MgPt3O6 [Cmmm, #65] by PBEsol => conventional cell volume 222.7 Å³, number of formula units Z 2, volume per atom 11.13 Å³
InBN2 [Cm, #8] by LDA => volume of the unit cell 177.8 Å³, number of atoms in the cell 16
ordered GeS1.5Te0.5 [R-3m, #166] by PBE => cell volume (hexagonal axes) 818.9 Å³, number of atoms in the cell 36, volume per atom 22.75 Å³
ScCo3B2 [P6/mmm, #191] by r2SCAN => unit cell volume 60.54 Å³, number of atoms in the cell 6